{"formula": "CaFe2Ga2C", "sg": "P4/mmm", "xc": "r2SCAN+SOC", "orbital moments (spins along c, Fe) [μB]": 0.027}
{"formula": "Rb2CoS2", "sg": "Ibam, #72", "xc": "r2SCAN+rVV10 shifted to the HSE06 gap", "refractive index at 589 nm (along a)": 1.90, "refractive index at 589 nm (along b)": 1.90, "refractive index at 589 nm (along c)": 2.08}
{"formula": "GdSc5TeO12", "sg": "P1, #1", "xc": "PBEsol", "formation energy [eV/atom]": -3.13}
{"formula": "Ta3In", "sg": "P4/mmm, #123", "case": "+2.4% equibiaxial strain in (100), other strain components zero", "xc": "mBEEF", "density of states within about 0.2 eV of the Fermi level [states/eV per atom]": 0.533, "mean Fermi velocity [10⁵ m/s]": 3.619, "energy relative to the unstrained cell [meV/atom]": 21.40, "mean in-plane stress, positive in tension [GPa]": 7.678}